| Crystal | Space group | Case | Method | Remark | Result |
|---|---|---|---|---|---|
| HfTiSe4 | P2/m | holes | HSE06+SOC | - | thermopower at 900 K for a doping level of 1e+18 cm⁻³ 74 μV/K; thermopower at 900 K for a doping level of 1e+19 cm⁻³ 122 μV/K; thermopower at 900 K for a doping level of 1e+20 cm⁻³ 178 μV/K; thermopower at 900 K for a doping level of 1e+21 cm⁻³ 74 μV/K |
| Sr6Si2N | Fm-3m, #225 | - | DFT-PBEsol | - | enthalpy of formation -0.4 eV/atom |
| YScPd4Zn2 | R-3m | - | DFT-r2SCAN | - | ħω_p (intraband, unscreened) 5.82 eV; smallest eigenvalue of the unscreened plasma frequency tensor 4.60 eV; lowest plasmon energy ħω_pl 11.85 eV; localized surface plasmon resonance quality factor −ε1/ε2 at 633 nm 0.41; αs (opaque sample) 35 %; visible light transmittance of a 10 nm film 44 % |
| Ga3MnNb2 | R-3m, #166 | - | DFT-r2SCAN | - | stiffness matrix element C11 277 GPa; stiffness matrix element C12 85.6 GPa; stiffness matrix element C13 91.7 GPa; stiffness matrix element C33 303 GPa; stiffness matrix element C44 109 GPa; stiffness matrix element C14 5.1 GPa |
| K2AlSO4F3 | Pbcn, #60 | calculated at 300 K | DFT-r2SCAN | - | 90% quantile of the κL-weighted phonon frequency distribution for a 100 nm grain size 481 1/cm |
| C10H8I2N2Zn | C2/c, #15 | - | DFT-HSE06 | - | calculated Eg (direct) 3.37 eV; calculated energy gap including spin-orbit interaction 3.14 eV; calculated Eg^dir (with SOC) 3.14 eV |
| BiPd4Sr2As3 | P-4m2, #115 | - | DFT-r2SCAN | - | Vzz at the Sr nucleus 1.52 ×10²¹ V/m²; EFG asymmetry (Sr) 0.10; abs(CQ) for Sr 11.2 MHz; highest NQR transition frequency for Sr 1.87 MHz; Vzz at the Bi nucleus -56.0 ×10²¹ V/m²; EFG asymmetry (Bi) 0.00 |
| CoLiS2 | P-3m1, #164 | - | DFT-r2SCAN | - | electron effective mass in the ab plane 0.74 m0; me*[001] 1.2 m0 |
| Na6Mn2V4O15 | P2/c | - | r2SCAN+U shifted to the HSE06 gap | - | n(589 nm) at 20° from the a axis 1.97; refractive index n for 589 nm light polarised at 19° to the c axis 2.04; real part of the refractive index for E ∥ b at 589 nm 2.06 |
| MoWNb | C2/m, #12 | - | DFT-r2SCAN | - | atomic volume 16 Å³/atom |
| glassy Si–Al–Y–O–N (15.4 at.% Si, 13.8 at.% Al, 11.4 at.% Y, 41 at.% O and 18.4 at.% N) | - | - | DFT-HSE06 | a learned potential made the glass | calculated band gap including tail states 4.320 eV |
| Mo9O25 | Pc | - | DFT-HSE06 | - | size of the largest magnetic moment inside any molybdenum atomic sphere 0.90 Bohr magnetons |
| SnMgY2N | P4/mmm, #123 | - | DFT-r2SCAN | - | total DOS at the Fermi energy calculated with SOC 0.38 per eV per atom |
| PtLaSbO6 | P312, #149 | - | BEEF-vdW | - | atomic volume 14 Å³/atom |
| EuBa | P4/nmm, #129 | - | DFT-r2SCAN | - | magnetic moment per atom 0.0 μ_B/atom |
| MoNb2O8 | P1, #1 | - | DFT-r2SCAN | - | avg. Bader charge (Nb) 2.88 e; avg. Bader charge (Mo) 2.89 e; avg. Bader charge (O) -1.08 e |
| PuCaCsF6 | Imma, #74 | - | r2SCAN+U | - | nearest-neighbour Ca–F distance 2.17 Å; nearest-neighbour Pu–F distance 2.27 Å; nearest-neighbour Cs–F distance 2.85 Å |
| Zn2MgF6 | P42/mnm, #136 | conduction electrons | r2SCAN+SOC | - | thermopower at 300 K for a doping level of 1e+18 cm⁻³ -403 μV/K; thermopower at 300 K for a doping level of 1e+19 cm⁻³ -213 μV/K; thermopower at 300 K for a doping level of 1e+20 cm⁻³ -68 μV/K |
| SrGe2O5 | P-1, #2 | (100)-oriented surface, terminated by O over Sr | DFT-r2SCAN | - | outward displacement of the outermost O atoms relative to the slab centre -0.24 Å |
| MoTaFeO6 | P42nm, #102 | - | DFT-HSE06 | - | calculated electronic band gap 1.4 eV |
| Ag5La | F-43m, #216 | - | vdW-DF | - | enthalpy of formation -0.2 eV/atom |
| baddeleyite (ZrO2) | - | calcium-strontium pair (CaZr–SrZr) | DFT-r2SCAN | the host may rearrange around Ca_Zr–Sr_Zr(0) | metastable (0/-1) CTL above the VBM 0.85 eV |
| TaRhO4 | I41md, #109 | - | DFT-r2SCAN | - | average atomic basin volume of rhodium from Bader analysis 11.7 Å^3; average atomic basin volume of tantalum from Bader analysis 9.0 Å^3; average atomic basin volume of oxygen from Bader analysis 11.6 Å^3 |
| Al4Ni5Mn7 | P-43m, #215 | - | DFT-r2SCAN | - | bulk modulus B 125 GPa |